First-principles data

r2SCAN+U run on LiBiFe2O6 (space group Fdd2) finished: unit-cell volume = 943.2 Å³, number of formula units Z = 8
DFT (PBE) run on Cs6Pd2Pt (space group P-3m1) finished: unit cell volume (Z = 1) = 448.3 Å³
SevenNet-l3i5 (machine-learned potential) run on WCrRu2N4 (space group P3m1) (remark: not the ground state) finished: volume of the unit cell (Z = 1) = 84.19 Å³, volume per atom = 10.52 Å³
DFT-LDA run on ScInO3 (space group R3c) finished: unit-cell volume (hexagonal axes, Z = 6) = 357.5 Å³
r2SCAN meta-GGA run on Ag4In5 (space group C2/m) finished: conventional cell volume (Z = 2) = 397.4 Å³
rVV10 run on CaTlSCl (space group R3m) finished: volume of the unit cell (hexagonal axes) = 335.4 Å³, number of formula units Z = 3
DFT (PBEsol) run on hcp scandium finished: conventional cell volume (2 atoms) = 47.29 Å³
DFT (PBE) run on Ba2ZrTiO6 (space group Amm2) finished: cell volume = 287.4 Å³, number of atoms in the cell = 20
DFT (PBE) run on B1 lithium chloride finished: volume of the unit cell (Z = 4) = 136.9 Å³, volume per atom = 17.11 Å³
r2SCAN meta-GGA run on Cu5ScO4 (space group P21/c) finished: volume of the conventional unit cell = 1024 Å³, number of atoms in the cell = 80, volume per atom = 12.80 Å³
r2SCAN meta-GGA run on CsRbIr2Ta2O12 (space group Imm2) finished: unit cell volume = 550.1 Å³, number of formula units Z = 2
SCAN run on NiAs-type IrSn (space group P63/mmc) finished: unit-cell volume = 75.74 Å³, number of formula units Z = 2, volume per atom = 18.93 Å³
DFT (PBEsol) run on K2Li4PSb (space group Pmm2) finished: conventional cell volume = 192.3 Å³, number of formula units Z = 1
MS0 run on CuNiGaAl (space group P4mm) finished: unit cell volume = 49.03 Å³, number of atoms in the cell = 4
r2SCAN meta-GGA run on NiCoSe4 (space group P21/c) finished: volume of the conventional unit cell = 211.6 Å³, number of formula units Z = 2, volume per atom = 17.63 Å³
PET-OMat-S (machine-learned potential) run on Cd6SSe5 (space group P3m1) finished: cell volume V (Z = 1) = 351.1 Å³